[DFT-PBE] Nb4Ni5Ga4 (P-43m): magnetic moment per formula unit = 0.00 μB
[RPBE] Sb2TiFeO6 (Pmm2) (remark: not the ground state): magnetic moment = 4.03 μB/formula unit
[DFT-r2SCAN] RbAgBi2O4 (C2/m): total spin moment = 0.00 μB/formula unit
[DFT-PBE] LiVF4 (I4_1md): total spin moment = 2.00 μB/formula unit
[DFT-r2SCAN] ZrMnGe (P-62m): magnetic moment = 2.9 μB per formula unit
[DFT-r2SCAN] Mn5CuGa4 (P4/mmm): magnetic moment = 4.18 μB/formula unit
[DFT-PBEsol] B2 CoFe (Pm-3m): total magnetic moment = 4.45 μB per formula unit
[MS2] MnVSb2Br2 (Pm) (remark: another spin order may be lower): total spin moment = 4.43 μB/formula unit
[r²SCAN+U] RbNi2F6 (Fd-3m): total spin moment per formula unit = 3.00 μB
[DFT-r2SCAN] La3As2Se (Immm): total spin moment = 0.00 μB/formula unit
[DFT-HSE06] Nb8Mn5Fe3 (Pm-3m) (remark: another spin order may be lower): magnetic moment = 4.09 μB/formula unit
[r²SCAN+U] AcFeO3 (R-3c): net magnetic moment per formula unit = 0.00 μB
[DFT-r2SCAN] CuCrSe2 (R3m) (remark: other calculations of this phase find no net moment): magnetic moment per formula unit = 3.00 μB
[r²SCAN+rVV10] nevskite (BiSe) (P-3m1): magnetic moment = 0.00 μB per formula unit
[r²SCAN+U+rVV10] KLiFeCl5 (C2/c): net magnetic moment = 0.00 μB/formula unit
[MS1] Sr2MnO2Cl2 (I4/mmm) (remark: other calculations of this phase find no net moment): total spin moment = 4.99 μB per formula unit
[DFT-r2SCAN] MnB (I4_1/amd): net moment = 2.19 μB per formula unit
[DFT-r2SCAN] Ba3RuO5 (P4/mmm): magnetic moment = 0.00 μB per formula unit
[DFT-r2SCAN] TbAuHg6 (Fm-3m) (remark: 4f moments left out): total magnetic moment per formula unit = 0.00 μB
[DFT-r2SCAN] Sc2HfN (R-3m) (remark: the magnetic order is undecided): net magnetic moment = 0.00 μB/formula unit
[WC] LaFe3Si2 (P6/mmm) (remark: not the ground state): net magnetic moment = 3.35 μB per formula unit
[HISS] V4SbSe8 (F-43m) (remark: another spin order may be lower): magnetic moment = 8.11 μB/formula unit
[r²SCAN+rVV10] GeAs4Se8 (F-43m): magnetic moment = 0.00 μB per formula unit
[DFT-HSE06] La3AlO6 (Cmc2_1): net moment = 0.00 μB per formula unit
[DFT-r2SCAN] PtRh3Te8 (P-3m1): magnetic moment = 0.00 μB/formula unit
[DFT-r2SCAN] Sr3RuMoO7 (I4mm) (remark: the magnetic order is undecided): total spin moment = 2.55 μB per formula unit
[DFT-r2SCAN] ZnInAlO4 (Cmcm): net moment = 0.00 μB per formula unit
[DFT-r2SCAN] TiCrAlC (P6_3mc): total magnetic moment per formula unit = 0.00 μB
[DFT-r2SCAN] Li3PtPb (P-6): magnetic moment per formula unit = 0.00 μB
[DFT-PBE] PbCuF6 (P-1): magnetic moment per formula unit = 1.00 μB
[DFT-PBEsol] Pt4CoCu3O8 (R-3m) (remark: doubtful; another spin order may be lower): net moment = 0.88 μB/formula unit
[DFT-r2SCAN] Ti3W2NiSi3 (Amm2): magnetic moment per formula unit = 0.00 μB